Crystal & Space group & Functional & Result \\
\hline
Ti$_{4}$Te$_{5}$S$_{3}$ & Cm & rVV10 & unit cell volume 606.2 Å³; number of formula units Z 2; volume per atom 25.26 Å³ \\
CaMg$_{2}$FeNi$_{8}$ & R$\bar{3}$m & r2SCAN meta-GGA & unit cell volume (hexagonal axes) 478.4 Å³; number of formula units Z 3 \\